## Pr₂Cd₃Sb₄ [C2/c]
r2SCAN+rVV10 results
ρ_calc: 7.63 g/cc
energy above the convex hull of competing phases: -5 meV per atom
total density of states (TDOS) at EF: 0.26 per eV per atom

## Co₄Sn₅ [P4/mmm]
DFT (r2SCAN) results
ρ_calc: 8.22 g/cc
energy above the convex hull of competing phases: 306 meV per atom
cohesive energy: 3.61 eV per atom
total density of states (TDOS) at EF: 0.41 per eV per atom

## ZrCoSn [P-62m]
DFT (r2SCAN) results
ρ_calc: 8.44 g/cc
energy above the convex hull of competing phases: 20 meV per atom
cohesive energy: 5.00 eV per atom
total density of states (TDOS) at EF: 0.22 per eV per atom

## Ag2TiNb2O6F4 [Pc]
DFT (r2SCAN) results
ρ_calc: 5.43 g/cc
energy above the convex hull of competing phases: 106 meV per atom
cohesive energy: 5.45 eV per atom

## LiCu₄Sn [F-43m]
DFT (r2SCAN) results
ρ_calc: 7.61 g/cc
energy above the convex hull of competing phases: 38 meV per atom
cohesive energy: 3.50 eV per atom
total density of states (TDOS) at EF: 0.47 per eV per atom

## Mn₂Fe [I4/mmm]
DFT (r2SCAN) results
ρ_calc: 7.06 g/cc
cohesive energy: 3.66 eV per atom
total density of states (TDOS) at EF: 0.723 per eV per atom

## Y₂S₃ [Pnma]
r2SCAN+rVV10 results
ρ_calc: 4.25 g/cc
energy above the convex hull of competing phases: 6 meV per atom
cohesive energy: 6.00 eV per atom
measured: Y2S3 (P21/m): cohesive energy 5.91 eV per atom (heats of formation); Y2S3 (δ, P21/m): density 3.87 g/cm³

## YHf₃N₅ [Cmcm]
DFT (r2SCAN) results
ρ_calc: 10.22 g/cc
energy above the convex hull of competing phases: -42 meV per atom
cohesive energy: 7.23 eV per atom

## a-Ta₀.₇₂Si₀.₂₈O₂.₃₆
r2SCAN+rVV10 results
remark: a learned potential made the glass
density d: 5.97 g/cc

## Sr₂MnPt₄Ga₃ [P-4m2]
DFT (r2SCAN) results
ρ_calc: 10.3 g/cc

## amorphous Zr64Si36
DFT (r2SCAN) results
remark: a learned potential made the glass
volumetric mass density: 5.747 g/cc
mean coordination number (MCN): 11.83
bond length (mean): 3.045 Å
formation energy: -0.581 eV per atom

## Ag₄SnF₁₀ [I4/m]
DFT (r2SCAN) results
ρ_calc: 6.18 g/cc

## a-Bi₀.₄Ta₀.₁₂Te₀.₄₈O₁.₈₆
r2SCAN+rVV10 results
remark: a learned potential made the glass
density d: 7.10 g/cc

## BiSb [R3m]
HSE06+D3 results
ρ_calc: 8.85 g/cc
measured: BiSb (R-3m): density 8.392 g/cm³ (284.15 K, specific gravity of Bi-Sb alloy)

## ScSeS [Pnma]
r2SCAN+rVV10 results
ρ_calc: 3.71 g/cc
energy above the convex hull of competing phases: 138 meV per atom
cohesive energy: 4.96 eV per atom

## BiTi₂O₅ [P-1]
r2SCAN+U+rVV10 results
ρ_calc: 6.25 g/cc
energy above the convex hull of competing phases: 59 meV per atom
total density of states (TDOS) at EF: 0.11 per eV per atom

## SmBiO₄ [I4₁/a]
hybrid DFT (HSE06) results
ρ_calc: 8.49 g/cc
energy above the convex hull of competing phases: 14 meV per atom

## CaInSb [P4/nmm]
vdW-DF-cx results
ρ_calc: 5.08 g/cc
energy above the convex hull of competing phases: 119 meV per atom
total density of states (TDOS) at EF: 0.45 per eV per atom

## Ni₀.₄₆Fe₀.₃₈B₀.₁₆ amorphous alloy
DFT (r2SCAN) results
remark: a learned potential made the glass; some cells are partly ordered
density d: 7.99 g/cc

## ordered RbZn₁.₅Cd₂.₅PAs₂ [Fmm2]
hybrid DFT (HSE06) results
ρ_calc: 5.324 g/cc
nearest-neighbor distance averaged over all atoms: 2.741 Å
unit-cell parameter a: 8.675 Å
b-axis lattice constant: 8.791 Å
lattice constant c: 21.12 Å
average Rb-site bond length (20 nearest neighbors): 4.063 Å

## LaPd2BiSb [P4/nmm]
DFT (r2SCAN) results
ρ_calc: 9.47 g/cc

## Mn₈CN [Fm-3m]
DFT (r2SCAN) results
ρ_calc: 6.023 g/cc
nearest-neighbor distance averaged over all atoms: 2.154 Å
unit-cell parameter a: 8.007 Å
average first-shell bond length around the Mn site: 2.555 Å

## Ga3Al2P5 [R3m]
DFT (r2SCAN) results
ρ_calc: 3.405 g/cc
nearest-neighbor distance averaged over all atoms: 2.364 Å
unit-cell parameter a: 3.864 Å
lattice constant c: 47.30 Å
average P-site bond length (4 nearest neighbors): 2.366 Å

## amorphous silicon aluminum yttrium oxynitride (Al/(Si+Al+Y) = 0.36, Y/(Si+Al+Y) = 0.23, N/(N+O) = 0.39)
a learned potential results
volumetric mass density: 3.519 g/cc
atomic density: 81.109 atoms/nm³
mean coordination number (CN) of cations: 4.660